Calculated properties

r2SCAN run on Cs3ScTa2O8 (#164) finished: unit cell volume = 273.4 Å³, number of atoms in the cell = 14